DFT results

Calculations on Li2AlGa2As in P3m1, no. 156 with PBEsol yield a volume of the unit cell of 107.5 Å³, a number of atoms in the cell of 6 and a volume per atom of 17.92 Å³.